Q: What does r2SCAN with independent particles and HSE06's gap give for BeCu2SiTe4 (I-42m)?
A: The spread of the onset of absorption between polarisations is 0.29 eV, the electronic permittivity by independent particles is 9.39, the limiting solar efficiency of a film 500 nm thick is 21.7 % and the absorption coefficient at 589 nm is 8.41 per μm.